First-principles data

## SiGe3 [No. 115]
GFN1-xTB (tight binding) results
volume of the unit cell: 94.89 Å³
number of formula units Z: 1

## KTcCl6 [I-4]
r2SCAN+rVV10 results
volume of the unit cell (Z = 2): 430.7 Å³
volume per atom: 26.92 Å³

## TiMnRh2 [No. 123]
r²SCAN results
remark: not the ground state; doubtful: it relaxed to a cell whose proportions differ from the given one's by over 8%
volume of the unit cell: 57.96 Å³
number of formula units Z: 1
volume per atom: 14.49 Å³

## Rb2KMnCl5 [No. 123]
r2SCAN+rVV10 results
volume of the unit cell (9 atoms): 267.5 Å³

## Cu9Sn2Rh [No. 71]
r²SCAN results
volume of the unit cell: 321.3 Å³
number of atoms in the cell: 24
volume per atom: 13.39 Å³

## GdB12 (gadolinium dodecaboride) [No. 225]
GGA-PBEsol results
volume of the unit cell: 417.5 Å³
number of formula units Z: 4

## A15 V3Ge [No. 223]
r2SCAN+D3(BJ)-ATM results
volume of the unit cell: 105.2 Å³
number of formula units Z: 2

## HfZr2TiO8 [No. 38]
r²SCAN results
volume of the unit cell: 262.2 Å³
number of formula units Z: 2
volume per atom: 10.92 Å³

## Ca2CdNpO6 [R3]
r²SCAN results
volume of the unit cell (hexagonal axes): 427.5 Å³
number of formula units Z: 3

## Pb2Si4C3Ge3 [P3m1]
rev-vdW-DF2 results
volume of the unit cell: 218.2 Å³
number of atoms in the cell: 12

## HgTe (mercury(II) telluride) [No. 216]
LDA results
volume of the unit cell: 265.6 Å³
number of atoms in the cell: 8

## smithsonite (zinc(II) carbonate)
RPBE results
volume of the unit cell (hexagonal axes, Z = 6): 304.9 Å³

## NaCuO [No. 139]
GGA-PBEsol results
volume of the unit cell (Z = 8): 359.0 Å³

## Pb2HfZrO6 [I4/m]
SevenNet-0 (machine-learned potential) results
volume of the unit cell: 287.9 Å³
number of formula units Z: 2

## PbSnP2 [No. 156]
LDA results
volume of the unit cell (Z = 1): 116.0 Å³
volume per atom: 28.99 Å³

## ErCuGe [P63mc]
r²SCAN results
volume of the unit cell: 109.0 Å³
number of atoms in the cell: 6

## Al3GaSb4 [P-43m]
GGA-PBEsol results
volume of the unit cell: 233.2 Å³
number of atoms in the cell: 8

## Rb2CaHf3O8 [No. 160]
r²SCAN results
volume of the unit cell (hexagonal axes, 42 atoms): 751.8 Å³
volume per atom: 17.90 Å³

## ordered Mg0.25Zn0.75S [No. 215]
r²SCAN results
volume of the unit cell (8 atoms): 162.6 Å³

## CaPb [No. 123]
GGA-PBEsol results
volume of the unit cell (Z = 1): 57.42 Å³

## InGa4Al2N7 [No. 160]
MACE-MPA-0 (machine-learned potential) results
volume of the unit cell (hexagonal axes): 501.3 Å³
number of atoms in the cell: 42

## Nb3Mo [No. 63]
r²SCAN results
volume of the unit cell: 276.8 Å³
number of atoms in the cell: 16
volume per atom: 17.30 Å³

## ScAgO2 [No. 194]
PET-MAD-S 1.6 (machine-learned potential) results
volume of the unit cell (8 atoms): 110.1 Å³
volume per atom: 13.76 Å³

## CaSc2ZrO6 [R-3]
BLYP results
volume of the unit cell (hexagonal axes): 444.9 Å³
number of atoms in the cell: 30
volume per atom: 14.83 Å³